{"formula": "LiPu4Tl5", "sg": "P4/mmm", "xc": "r2SCAN meta-GGA", "theoretical band gap with spin-orbit coupling [eV]": 0.00}
{"formula": "VCr4Al", "sg": "F-43m", "xc": "r2SCAN meta-GGA", "nearest neighbours (Cr–Cr) [Å]": 2.35, "nearest neighbours (Cr–Al) [Å]": 2.77, "nearest neighbours (V–Cr) [Å]": 2.77}
{"formula": "LiAc2USe6", "sg": "R3", "xc": "r2SCAN+rVV10", "electron mass (in the ab plane) [m_e]": 4.1}
{"formula": "Sr2Pt2Si", "sg": "C2/c", "xc": "r2SCAN meta-GGA", "bulk modulus [GPa]": 73}
{"formula": "Cu3ZnCo4O12", "sg": "Im-3", "xc": "r2SCAN+U", "net magnetic moment [μB/atom]": 0.02}
{"formula": "KCl(100) on a CaAgAs(10-10) substrate", "xc": "r2SCAN+rVV10", "work of separation [J/m²]": 0.503, "shortest distance across [Å]": 2.76, "interface dipole [eV]": -0.984}
{"formula": "Li2AgPb", "sg": "F-43m", "xc": "r2SCAN meta-GGA", "states at Fermi level with spin-orbit coupling [per eV per atom]": 0.26}
{"formula": "beta-lithium iron phosphate", "xc": "r2SCAN+U", "rms displacement along one axis at 298 K (Li) [Å]": 0.124, "rms displacement along one axis at 298 K (Fe) [Å]": 0.076, "rms displacement along one axis at 298 K (P) [Å]": 0.065, "rms displacement along one axis at 298 K (O) [Å]": 0.084}
{"formula": "SrPdPtO6", "sg": "P312", "xc": "r2SCAN meta-GGA", "electron density of states mass [m_e]": 6.9, "effective density of conduction states at 300 K [per cm³]": 4.5e+20, "distance to the next conduction band of its spin [eV]": 0.00, "hole mass [m_e]": 7.4, "hole density of states mass [m_e]": 10, "effective density of valence states at 300 K [per cm³]": 8.2e+20}
{"formula": "TeP2O6F2", "sg": "P-3", "case": "free-standing 2D crystal, 1L nanosheet", "xc": "HSE06+D3", "surface electron affinity [eV]": 2.86}
{"formula": "As2Se3(010)/cubic GeTe(100) junction", "xc": "r2SCAN+rVV10 with HSE06 band edges", "valence offset (film less substrate) [eV]": -1.31, "conduction offset (film less substrate) [eV]": 0.37}
{"formula": "diaspore (aluminum oxyhydroxide)", "sg": "Pnma", "case": "temp. 300 K", "xc": "r2SCAN meta-GGA", "frequency below which heat is carried in 100 nm grains (50%) [cm-1]": 224, "frequency below which heat is carried in 100 nm grains (90%) [cm-1]": 427}
{"formula": "SrPd2Pt3", "sg": "P6/mmm", "xc": "r2SCAN meta-GGA", "nearest neighbours (Pd–Pt) [Å]": 2.69, "nearest neighbours (Sr–Pd) [Å]": 3.12}
{"formula": "KBa2USe5", "sg": "Immm", "xc": "r2SCAN+rVV10", "net magnetic moment [μB/atom]": 0.00}
{"formula": "Cs6HI2Cl3", "sg": "C2/m", "xc": "r2SCAN+rVV10", "quadrupole coupling size (I) [MHz]": 23.0, "highest NQR line (I) [MHz]": 6.19}
{"formula": "TiN on ZnS(001)", "xc": "r2SCAN meta-GGA", "interface energy [J/m²]": 1.26}
{"formula": "ScFeRh2Sb2", "sg": "Pmn21", "xc": "r2SCAN meta-GGA", "states at the Fermi level [per eV per atom]": 0.32}
{"formula": "Bi15Po2O16Cl15", "sg": "P4mm", "case": "(001) surface", "xc": "r2SCAN+rVV10", "surface energy [J/m2]": 0.26}
{"formula": "P6322 SrTa4O11(10-12) on Pbcn Rh2S3(010)", "xc": "r2SCAN+rVV10", "work of separation [J/m²]": 0.905, "shortest distance across [Å]": 2.11, "interface dipole [eV]": 0.177}
{"formula": "Ti5WPd4", "sg": "P4/mmm", "xc": "r2SCAN meta-GGA", "nearest neighbours (Ti–W) [Å]": 2.68, "nearest neighbours (Ti–Pd) [Å]": 2.72}
{"formula": "Ca2YAgSe4", "sg": "P2/m", "xc": "rev-vdW-DF2", "volume [Å³/atom]": 25.2}
{"formula": "NbVAu", "sg": "Cm", "xc": "r2SCAN meta-GGA", "states at the Fermi level per eV per atom of its element (Nb 4d)": 0.85, "states at the Fermi level per eV per atom of its element (V 3d)": 0.91, "states at the Fermi level per eV per atom of its element (Au 5d)": 0.12}
{"formula": "SrPdGe2", "sg": "R-3m", "xc": "r2SCAN meta-GGA", "interband ε2 (0.5 eV)": 18, "interband ε2 (0.75 eV)": 13, "interband ε2 (1 eV)": 17, "interband ε2 (1.25 eV)": 20, "interband ε2 (1.5 eV)": 17, "interband ε2 (2 eV)": 14}
{"formula": "calcium nitride bromide", "sg": "R-3m", "case": "electron transport", "xc": "HSE06 + spin-orbit coupling", "highest power factor over relaxation time (300 K) [×10¹⁰ W/(m K² s)]": 12, "highest power factor over relaxation time (600 K) [×10¹⁰ W/(m K² s)]": 32, "highest power factor over relaxation time (900 K) [×10¹⁰ W/(m K² s)]": 58}